Computed values

compound & symmetry & functional & result \\
\hline
NiLiAs & Pnma & r2SCAN & unit cell volume (12 atoms) 176.6 Å³ \\
ZrHfCS & P-6m2 & LDA & unit cell volume (Z = 2) 115.4 Å³ \\
Co2Si & Fm-3m & HSE06 & unit cell volume (Z = 4) 141.6 Å³ \\
Hf2N & P-3m1 & r2SCAN & unit cell volume (3 atoms) 46.50 Å³ \\